DFT results

According to r2SCAN meta-GGA, CuAgAu (#12) has a 450 nm reflectance of 54 %, a 550 nm reflectance of 67 %, a 633 nm reflectance of 82 % and a 650 nm reflectance of 85 %. At the r2SCAN+rVV10 level, BeAl2TeSe3 (#1) shows a ΔE_f of -0.85 eV per atom. According to r2SCAN meta-GGA, Cu4CrTe4 (I-42m) has a partial DOS of Cu 3d states at E_F per eV and Cu atom of 0.20, a partial DOS of Cr 3d states at E_F per eV and Cr atom of 0.94, a partial DOS of Te 5s states at E_F per eV and Te atom of 0.014 and a partial DOS of Te 5p states at E_F per eV and Te atom of 0.45. At the r2SCAN meta-GGA level, Ruddlesden-Popper SrSm2Al2O7 (remark: 4f levels left out) shows an E above hull of 0.0 meV/atom and a theoretical density of 6.71 g/cc. According to r2SCAN+U, Tl2Ba3SrCu2HgO10 (#107) has a thallium 6s occupation number per atom of 1.0, an occupied Tl 6s band center relative to the valence band maximum of -6.84 eV, a thallium 6p occupation number per atom of 0.7, an occupied Tl 6p band center relative to the valence band maximum of -4.40 eV, a barium 5p occupation number per atom of 5.9 and an occupied Ba 5p band center relative to the valence band maximum of -11.63 eV. At the r2SCAN meta-GGA level, a (100)-oriented rocksalt YP surface (YP-terminated, with YP beneath) shows an isotropic surface stress f (tensile positive) of 1.5 N/m. At the r2SCAN meta-GGA level, Sc2Zn5Sn (Cmcm) shows a density of electronic states at ε_F of 0.35 per eV per atom. According to r2SCAN meta-GGA, Zr4MoAl3 (#123) has a density of electronic states at ε_F of 0.55 per eV per atom. At the r2SCAN meta-GGA level, KZn2(BO3)Cl2 (#155) (remark: signs depend on the cell's orientation) shows a SHG coefficient d11 of 0.60 pm/V. According to r2SCAN with HSE06 band edges, the v_Y defect in Y2ScInS6 (#146) (on the 3a site, fractional coordinates 0, 0, 0.5) (remark: further charges may be stable) has a (+/3+) defect level above the top of the valence band of 0.65 eV, a (+/3+) defect level below the bottom of the conduction band of 2.00 eV, a (3-/+) defect level above the top of the valence band of 1.25 eV and a (3-/+) defect level below the bottom of the conduction band of 1.40 eV. At the r2SCAN+U level, NiAlTaO4(O2) (#4) shows a ΔE_f of -2.41 eV per atom. According to r2SCAN+U+rVV10, NbMoO2Br4 (C2/c) has a theoretical density of 4.23 g/cc. At the r2SCAN + SOC level, LaCuSe2 (#156) shows a VB split-off energy of 0.14 eV, a SOC-induced valence-band spin splitting of 0.00 meV, a k-linear spin-splitting coefficient of the valence band of 0.08 eV Å and a magnitude of the conduction-band spin splitting of 0.00 meV. At the r2SCANh level, brizziite (NaSbO3) shows a calculated band gap of 4.61 eV. When it is measured, the band gap is 3.6 eV (ilmenite). According to r2SCAN + SOC, CrVO4 (#12) has a Cr orbital moment for magnetization along the b axis of -0.028 μB, a V orbital moment for magnetization along the b axis of -0.005 μB, a Cr orbital moment for magnetization along [1 0 0.44] of -0.027 μB and a V orbital moment for magnetization along [1 0 0.44] of -0.005 μB. According to r2SCAN meta-GGA, TiAs (P63/mmc) (at 2.5 GPa) has a basal-plane resistivity due to electron-phonon scattering at 300 K of 31.14 micro-ohm cm, a phonon-limited resistivity along the c axis at 300 K of 42.29 micro-ohm cm, a λ_e-ph of 0.182 and an electron mean free path at 300 K of 7.205 nm. According to LAK, Ba2BiFeS5 (#62) has a ΔE_f of -1.45 eV per atom. According to HSE06 + SOC, AlN/GaN (substrate: Al0.35Ga0.65N(10−10)) has a barrier height for electrons going from AlN to GaN of -1.17 eV, a calculated bandgap of AlN of 5.36 eV and a calculated bandgap of GaN of 3.34 eV. Experiment gives the interface of GaN with AlN (wurtzite) a conduction band offset of 2 eV (in size, (0001) face). At the HLE16 level, a 2D sheet of AgC4N3 (#46) (number of layers: 2) shows a calculated band gap of 3.69 eV. At the r2SCAN+rVV10 level, BaZnTiSe4 (#125) (evaluated at temperature T = 300 K) shows a phonon thermal conductivity in the a direction inside one 100 nm grain of 1.1 W/mK, a b-axis lattice thermal conductivity of a single 100 nm grain of 1.1 W/mK and a κ_L along c in a single 100 nm grain of 2.0 W/mK. According to r2SCAN meta-GGA, Y4Cu3Ag (Pmmm) has an absorption cross section per particle volume (C_abs/V) for a small sphere immersed in water, 400 to 700 nm of 31 μm²/μm³ and an absorption cross section per particle volume (C_abs/V) for a small sphere immersed in water, 700 to 1350 nm of 6.6 μm²/μm³. According to PET-OMat-S (machine-learned potential), zinc-blende BeS (F-43m) (+1.5% biaxial strain in the (001) plane) has a lowest zone-center optical phonon frequency (negative if imaginary) of 541.1 cm⁻¹. At the phonons at Γ and the response to a field (r2SCAN+rVV10) level, paraelectric Sn2P2S6 shows a static dielectric constant ε_s (AMSET input) of 45.3 and an effective polar-optical-phonon (POP) energy of 19 meV. At the DFT-LDA level, Cu6Sn (R-3m) (+2.25% biaxial strain in the (10-10) plane) shows a near-Fermi-level density of states (DOS, window half-width ≈ 0.2 eV) of 0.291 states/eV per atom.